Ti<sub>6</sub>Nb<sub>2</sub>CN (#225) was studied in PET-OMat-S (machine-learned potential), where its shear modulus (Hill average) equals 57.26 GPa, its Young's modulus (Hill average) equals 153.2 GPa, its highest zone-centre vibration of the computed cell equals 583.9 cm⁻¹, its energy of mixing from Ti3NbN and Ti3NbC in the Pm-3m structure equals -6.52 meV/atom, its Poisson's ratio (Hill average) equals 0.338 and its longitudinal speed of sound in a polycrystal equals 6.490 km/s.
antifluorite Rb<sub>2</sub>O (#225) was studied in DFT-LDA, where its shear modulus (Hill average) equals 11.97 GPa, its Young's modulus (Hill average) equals 32.10 GPa, its elastic constant C11 equals 75.15 GPa, its elastic constant C12 equals 12.94 GPa and its elastic constant C44 equals 5.50 GPa.
ScIrPdB<sub>2</sub> (#119) (in the ScIrCoB<sub>2</sub> lattice) was studied in MACE-MPA-0 (machine-learned potential), where its shear modulus (Hill average) equals 102.7 GPa, its Young's modulus (Hill average) equals 282.8 GPa, its elastic constant C11 equals 485.8 GPa, its elastic constant C12 equals 418.2 GPa, its elastic constant C13 equals 298.8 GPa and its elastic constant C33 equals 461.5 GPa.
Within PET-OMAD-S (machine-learned potential), AuSbAs (#198) (in the AuBiAs lattice) is found to have a shear modulus (Hill average) of 25.03 GPa, a Young's modulus (Hill average) of 67.01 GPa, an elastic constant C11 of 108.1 GPa, an elastic constant C12 of 49.57 GPa, an elastic constant C44 of 22.55 GPa and a Poisson's ratio (Hill average) of 0.338.
Within DFT (PBEsol), ordered In<sub>0.5</sub>Ga<sub>0.25</sub>Al<sub>0.25</sub>Sb<sub>0.25</sub>As<sub>0.75</sub> (#1) is found to have a shear modulus (Hill average) of 30.63 GPa, a Young's modulus (Hill average) of 78.19 GPa, a highest zone-centre vibration of the computed cell of 340.2 cm⁻¹, an energy of mixing from In2GaAlAs4 and In2GaAlSb4 in the I-4 structure of 13.78 meV/atom, a Poisson's ratio (Hill average) of 0.276 and a Vickers hardness (empirical estimate) of 4.625 GPa.
MgCu<sub>9</sub>Sn<sub>2</sub> (#166) was studied in SevenNet-0 (machine-learned potential), where its shear modulus (Hill average) equals 18.30 GPa, its Young's modulus (Hill average) equals 51.78 GPa, its elastic constant C11 equals 139.9 GPa, its elastic constant C12 equals 94.16 GPa, its elastic constant C13 equals 79.72 GPa and its elastic constant C33 equals 128.9 GPa.
Within DFT (PBEsol), Cd<sub>2</sub>HgBeS<sub>4</sub> (#25) is found to have a shear modulus (Hill average) of 22.71 GPa, a Young's modulus (Hill average) of 61.07 GPa, a Poisson's ratio (Hill average) of 0.345, a longitudinal speed of sound in a polycrystal of 4.219 km/s and a transverse speed of sound in a polycrystal of 2.053 km/s.
Within PET-OMat-S (machine-learned potential), Mg2PbSe4 (I-42m) is found to have a shear modulus (Hill average) of 10.90 GPa, a Young's modulus (Hill average) of 27.64 GPa, an elastic constant C11 of 26.70 GPa, an elastic constant C12 of 12.01 GPa, an elastic constant C13 of 18.24 GPa and an elastic constant C33 of 33.88 GPa.